First-principles data

| formula | space group | method | cell volume (2 atoms) [Å³] |
|---|---|---|---|
| ScAu | Pm-3m, #221 | DFT (PBEsol) | 37.85 |